Calculated properties

crystal  symmetry  method  result
NiPtCu8  P4/m  PBEsol  unit cell volume (10 atoms) 116.3 Å³
RbK2Ag3Sb2  R-3m  r2SCAN+D3(BJ)  unit cell volume (hexagonal axes, Z = 3) 736.3 Å³; volume per atom 30.68 Å³
orthorhombic LaScO3  Pnma  PET-MAD-S 1.6 (machine-learned potential)  unit cell volume (Z = 4) 265.1 Å³
Ca2ZrTiO6  Fm-3m  PBEsol  unit cell volume (40 atoms) 499.9 Å³
HfNb12O29  I-4m2  r2SCAN  unit cell volume (84 atoms) 1123 Å³
Sr2LaSb2  P-3m1  r2SCAN+rVV10  unit cell volume (Z = 1) 186.8 Å³; volume per atom 37.36 Å³
CuPt  P4/mmm  PBE  unit cell volume 27.87 Å³; number of atoms in the cell 2; volume per atom 13.93 Å³
In2Cr2Ga2O9  Pbam  PBE+U  unit cell volume (30 atoms) 381.0 Å³
NaH2I  Pmmn  r2SCAN+D3(BJ)  unit cell volume (Z = 2) 192.0 Å³
Tl2Zn2Mo3O12  P213  r2SCAN  unit cell volume 1238 Å³; number of atoms in the cell 76
Sn2P2Se6  R-3  HSE06+D3  unit cell volume (hexagonal axes, Z = 3) 773.1 Å³
Ca8Zn2P  C2/m  r2SCAN  unit cell volume 757.9 Å³; number of formula units Z 2